1. tetragonal Zn3TiRh4 in P4/mmm: DFT (r2SCAN) lowest ω_opt(Γ) (< 0 if imaginary) 100.2 1/cm
2. rhombohedral K3CeU3S8 in R-3m: r2SCAN+rVV10 Ce 5d projected DOS at the Fermi level (states/eV per Ce atom) 0.11, Ce 4f projected DOS at the Fermi level (states/eV per Ce atom) 0.45, U 6d projected DOS at the Fermi level (states/eV per U atom) 0.13, U 5f projected DOS at the Fermi level (states/eV per U atom) 1.08, S 3p projected DOS at the Fermi level (states/eV per S atom) 0.056